Crystal  Space group  Case  Functional  Remark  Result
LaP7  P21/c  electrons  r²SCAN + spin-orbit coupling  The undoped crystal's own electrons and holes change the coefficient by 10 μV/K or more up to 10¹⁸ per cm³ at 900 K, and the second set's often at heavier doping and lower temperature too. Those values hang on the gap, and on giving electrons and holes the same relaxation time. r2SCAN usually makes a gap too narrow. HSE06 gives these bands a gap of 1.43 eV  Seebeck coefficient (1e+18 cm⁻³ doping, 600 K) -634 μV K⁻¹; Seebeck coefficient (1e+19 cm⁻³ doping, 600 K) -436 μV K⁻¹; Seebeck coefficient (1e+20 cm⁻³ doping, 600 K) -242 μV K⁻¹; Seebeck coefficient (1e+21 cm⁻³ doping, 600 K) -80 μV K⁻¹
Lu3CuGeS7  P63  P = 10 GPa  DFT-HSE06  -  relative volume variation -11.07 %
CuPSe2  Pnma  -  DFT-r2SCAN  -  real part of the dielectric function at 633 nm 7.2; imaginary part of the dielectric constant at a wavelength of 633 nm 3.4
4Hb-tantalum(IV) sulfide  P63/mmc  gadolinium substituting for tantalum (GdTa) (site 2 of 2), 6.25% Gd doping  mTASK  doubtful: the cells may be in different spin or electronic states, so their differences needn't come from the stated change  average DOS within approximately ±0.4 eV of the Fermi level 0.328 states/eV per atom; spin polarization near the Fermi level 22.17 %; net magnetic moment of the simulation cell (spin only) 3.357 μB
GeSi4  P41212  -  r²SCAN+rVV10  -  calculated density 2.93 g/cm^3; signed distance to the hull of all other phases (positive above) 52 meV atom⁻¹; cohesive energy Ec 4.61 eV atom⁻¹
zinc carbodiimide  R-3m  -  DFT-r2SCAN  -  highest lattice vibrational frequency 2252 cm-1; maximum longitudinal phonon frequency at the Gamma point 2247 cm-1; average phonon frequency 543 cm-1; equivalent Debye temperature for the first phonon frequency moment 1043 K; largest phonon DOS gap 650 cm-1; zero-point energy (ZPE) 101.1 meV atom⁻¹
Mg2SnSiAs4  I-4  -  DFT-r2SCAN  -  NLO coefficient d_powder 67.5 pm/V; maximum SHG coefficient d for parallel pump and harmonic polarizations 92.2 pm/V; Miller δ 0.123 pm/V
europium triiodide  Cmcm  -  r²SCAN+rVV10  -  magnetisation μ0M 0.48 T; spin polarisation P(EF) 74 %
alpha-Na2PtO3  -  for T = 600 K  DFT-r2SCAN  -  lattice thermal conductivity (κl) along [100] 5.8 W/m·K; κph ∥ b 5.9 W/m·K; c-axis phonon thermal conductivity kph 2.2 W/m·K
Pm-3m K3OI(110) on Pbcn CaNb2O6(010)  -  -  r²SCAN+rVV10  -  interface separation energy 0.39 J/m²; shortest interfacial contact distance 2.69 Å; interfacial dipole -2.18 eV
Ba2CrO4  Pnma  -  r²SCAN+U  elastically unstable  calculated density 5.47 g/cm^3
Sc3Ga2N5  C2/m  -  HISS  -  theoretical Eg 2.8 eV
ScMgZn2  P63/mmc  -  DFT-r2SCAN  -  elastic shear modulus 49.5 GPa; Young's modulus E 121 GPa; Poisson ratio (ν) 0.22; calculated density 4.60 g/cm^3; bulk modulus 71.7 GPa; universal elastic anisotropy (AU) 0.20
Ti3InO  Pm-3m  -  DFT-r2SCAN  -  Bader volume averaged over Ti sites 12.2 Å³; Bader volume averaged over In sites 27.3 Å³; Bader volume averaged over O sites 10.1 Å³
AcNi3Cu2  P6/mmm  -  DFT-r2SCAN  -  density of states at the Fermi energy including spin-orbit interaction 0.56 per eV per atom
MgGaAlTe4  I-4  -  r²SCAN+rVV10  -  Bader volume averaged over Mg sites 7.7 Å³; Bader volume averaged over Ga sites 18.1 Å³; Bader volume averaged over Al sites 8.5 Å³; Bader volume averaged over Te sites 47.7 Å³